Formula  Symmetry  Case  Theory  Electronic permittivity, as AMSET was given it
Se₃S  P3₁21  temperature: 600, bands: hse06, carriers: holes, doping: 19  perturbation theory (r2SCAN)  8.7
wurtzite BeTe  P63mc  temperature: 300, bands: hse06, carriers: holes, doping: 19  perturbation theory (r2SCAN)  6.8